First-principles data

| Compound | Symmetry | Method | Result |
|---|---|---|---|
| SnSi7 | Cm | LDA | cell volume 335.8 Å³; number of atoms in the cell 16 |
| hexagonal Cu2Cd | P6_3/mmc, no. 194 | PBEsol | cell volume 339.1 Å³; number of formula units Z 8 |
| tetragonal YCu2Si2 | I4/mmm, no. 139 | PET-OMat-S (machine-learned potential) | cell volume (10 atoms) 157.5 Å³; volume per atom 15.75 Å³ |
| tetragonal Pd5Au2Hg | I4/mmm, no. 139 | PBE | cell volume 266.9 Å³; number of atoms in the cell 16 |
| tetragonal Ti5CrRh4 | P4/mmm, no. 123 | PET-OMat-S (machine-learned potential) | cell volume 147.2 Å³; number of atoms in the cell 10 |
| tetragonal Cs2KMoBrF5 | I4mm, no. 107 | PBEsol | cell volume 466.1 Å³; number of atoms in the cell 20 |
| Cd2MgZn3S2Se4 | P1 | r2SCAN+D4 | cell volume 285.9 Å³; number of formula units Z 1 |
| monoclinic Rb2NaUCl6 | P2_1/c, no. 14 | r2SCAN+U | cell volume 627.0 Å³; number of formula units Z 2 |
| cubic CsBa3Ca12Nb16O48 | Fm-3, no. 202 | r²SCAN | cell volume 4054 Å³; number of atoms in the cell 320; volume per atom 12.67 Å³ |
| monoclinic MgCd2ZnSe4 | Cm, no. 8 | PBEsol | cell volume (16 atoms) 420.1 Å³ |
| Ta5V | P4/mmm | r²SCAN | cell volume (Z = 1) 103.9 Å³ |
| CuAu-ordered Al0.5Ga0.5As | P-4m2, no. 115 | PBE | cell volume (4 atoms) 94.42 Å³ |